Simulation summary

BaSrO$_{4}$ in C2, constrained to the SrCaO$_{4}$ lattice
functional: r²SCAN+D3(BJ)-ATM
long-wavelength refractive index n$_{∞}$ averaged over polarisation directions: 1.857